DFT results

## Hf$_3$Nb$_3$Al$_2$ in Pmmm, No. 47
r2SCAN meta-GGA results
remark: metallic, and in good metals electrons carry most of the heat
bulk-to-shear modulus ratio: 2.38
longitudinal acoustic velocity: 4.70 km/s
transverse elastic wave velocity v$_t$: 2.44 km/s
average sound speed v$_{avg}$: 2.73 km/s
Debye temp.: 306 K
amorphous limit of the lattice thermal conductivity: 0.76 W/(m·K)

## rhombohedral RbLaS2 (10-14) with a cubic BaF2 (110) overlayer, coincidence cell 2
r2SCAN+rVV10 with HSE06 band edges results
VBM of BaF$_2$ relative to RbLaS$_2$: -4.23 eV
CBM of BaF$_2$ relative to RbLaS$_2$: 1.18 eV

## strontium sulfide (100) (Fm$\bar{3}$m) grown on gallium borate (10$\bar{1}$1) (R$\bar{3}$c)
r2SCAN+rVV10 results
ideal work of separation: 0.803 J/m²
shortest interatomic distance across the interface: 2.34 Å
interface dipole potential: -1.60 eV

## Bi2Sb2S3 in R-3m
optB86b-vdW results
volume per atom: 27.4 Å³/atom

## Be$_4$TeO$_7$ in F$\bar{4}$3m, No. 216
r2SCAN meta-GGA results
remark: without LO-TO splitting
highest-frequency Γ mode without LO–TO splitting: 987 1/cm

## Sc$_2$Pd$_2$Ga$_3$Al in Cm, No. 8
r2SCAN meta-GGA results
resistivity × MFP, worst axis: 19.9 ×10⁻¹⁶ Ω m²

## TlBaMnCl5 in C2/c
r2SCAN+U+rVV10 shifted to the HSE06 gap results
RI (long-wavelength limit): 1.72
optical permittivity ε$_{opt}$: 2.96
589 nm refractive index: 1.75
Δn(λ → ∞): 0.053
birefringence (λ = 589 nm): 0.059
Abbe number (ν$_d$): 33

## AsS$_2$ in P2$_1$, No. 4
r2SCAN and r2SCAN+rVV10 results
remark: signs depend on the cell's orientation
r52 Pockels coefficient: -0.07 pm/V
r63 Pockels coefficient: -0.05 pm/V

## RbTe$_3$O$_6$F in R$\bar{3}$, No. 148
r2SCAN meta-GGA results
E$_{hull}$: 0.0 meV/atom
cohesion energy: 3.73 eV per atom
mass per unit volume: 5.06 g/cm3
formation energy per atom including spin-orbit coupling: -1.400 eV per atom

## Ba$_2$PdRuO$_6$ in I4/m, No. 87
r2SCAN meta-GGA results
largest local spin moment inside an integration sphere: 1.07 μ_B

## indium phosphide/InAs$_{1-x}$P$_x$ (x = 0.125) grown on InP(001)
HSE06+SOC results
CBM of InAs$_{0.875}$P$_{0.125}$ relative to InP: -0.408 eV
VBM of InP relative to InAs$_{0.875}$P$_{0.125}$: -0.529 eV
calculated band gap of InP: 1.38 eV
calculated band gap of InAs$_{0.875}$P$_{0.125}$: 0.447 eV

## C9H9BrO3 in P21
r2SCAN+rVV10 results
conduction-band effective mass: 4.90 mₑ